{"formula": "Tl3TbY2Te6", "sg": "C2/m", "xc": "r²SCAN+rVV10", "m_e* [m0]": 0.60}
{"formula": "Y2CuO4", "sg": "Cmce", "xc": "r2SCAN", "m_e* [m0]": 1.50}
{"formula": "VO", "sg": "Pmmn", "xc": "r²SCAN+U", "m_e* [m0]": 0.74}
{"formula": "CuScGeS4", "sg": "I-4", "xc": "TASK", "m_e* [m0]": 1.17}
{"formula": "Pb2SrS3", "sg": "P-3m1", "xc": "r2SCAN", "m_e* [m0]": 0.26}
{"formula": "LiSrCuF6", "sg": "P312", "xc": "r2SCAN", "m_e* [m0]": 10.00}
{"formula": "NaSrCrF6", "sg": "P21/c", "xc": "r²SCAN+U", "m_e* [m0]": 8.70}
{"formula": "CrV5O12", "sg": "C2", "xc": "r²SCAN+U", "m_e* [m0]": 1.60}